Computed values

With r2SCAN shifted to the HSE06 gap, we obtain for monoclinic ClF<sub>4</sub>Fr in C2/c a direct absorption onset at α = 1 μm⁻¹ of 5.81 eV, a calculated absorption onset relative to the band gap of 0.09 eV, a direct absorption onset at α = 10 μm⁻¹ of 6.59 eV, a direct-transition absorption coefficient α(589 nm) of 0.00 per μm and a photovoltaic efficiency limit of a 0.5 μm film from direct optical transitions of 0.0 %. With r2SCAN shifted to the HSE06 gap, we obtain for DyF6KRb2 in P21/c, #14 (remark: 4f levels left out) a direct absorption onset at α = 1 μm⁻¹ of 8.69 eV, a calculated absorption onset relative to the band gap of 0.08 eV, a direct absorption onset at α = 10 μm⁻¹ of 9.54 eV, a direct-transition absorption coefficient α(589 nm) of 0.00 per μm and a photovoltaic efficiency limit of a 0.5 μm film from direct optical transitions of 0.0 %.